| Compound | Symmetry | System | Theory | Seebeck coefficient at 900 K (doping 1e+18 per cm³) [μV/K] | Seebeck coefficient at 900 K (doping 1e+19 per cm³) [μV/K] | Seebeck coefficient at 900 K (doping 1e+20 per cm³) [μV/K] | Seebeck coefficient at 900 K (doping 1e+21 per cm³) [μV/K] |
|---|---|---|---|---|---|---|---|
| Sr2C3 | Fdd2 | hole transport | HSE06 with spin–orbit coupling | 720 | 522 | 325 | 144 |